Calculations on VNiAs [Pnma] with r2SCAN meta-GGA yield a magnetic moment of 0.00 μB/formula unit.
With HSEsol, we obtain for chalcopyrite ZnSiAs$_{2}$ a total magnetic moment per formula unit of 0.00 μB.
Calculations on SrBiO$_{2}$Br [Cmcm] with r2SCAN+rVV10 yield a magnetic moment per formula unit of 0.00 μB.
Calculations on Ga2Al10O17 [R3m] with r2SCAN meta-GGA yield a total spin moment of 0.00 μB/formula unit.
With r2SCAN meta-GGA, we obtain for Li$_{3}$TlV$_{2}$O$_{6}$ [Pc] (remark: another spin order may be lower) a net magnetic moment of 2.00 μB per formula unit.
With r2SCAN+rVV10, we obtain for Sr2GaGeP [P21/m] a total spin moment per formula unit of 0.00 μB.
Calculations on NiRh$_{3}$O$_{8}$ [Fmmm] with r2SCAN meta-GGA (remark: the magnetic order is undecided) yield a net moment of 1.83 μB/formula unit.
Calculations on Y$_{4}$N$_{2}$Te$_{3}$ [C2/m] with r2SCAN meta-GGA yield a magnetic moment of 0.00 μB per formula unit.
Calculations on InPS4 [I-4] with rev-vdW-DF2 yield a net moment of 0.00 μB per formula unit.
Calculations on MoI$_{2}$Cl [Cmcm] with r2SCAN+rVV10 yield a magnetic moment of 0.00 μB per formula unit.
With PBEsol+U, we obtain for Gd$_{3}$Ag$_{3}$Si$_{2}$Ge [P$\bar{6}$2m] (remark: other calculations of this phase find no net moment) a net magnetic moment of 21.18 μB per formula unit.
Calculations on NaPb$_{2}$SbS$_{4}$ [C2] with r2SCAN+rVV10 yield a net moment of 0.00 μB per formula unit.
With r2SCAN meta-GGA, we obtain for YTi$_{2}$Al$_{4}$ [I4/mmm] a magnetic moment of 0.00 μB/formula unit.
With DFT (PBEsol), we obtain for Ni$_{5}$Cu [P4/mmm] a net magnetic moment per formula unit of 2.82 μB.
Calculations on Ir$_{3}$Se$_{5}$I [Cm] with r2SCAN+D4 yield a magnetic moment per formula unit of 0.00 μB.
With DFT-LDA, we obtain for CuMn2InTe4 [I-42m] a magnetic moment of 0.00 μB/formula unit.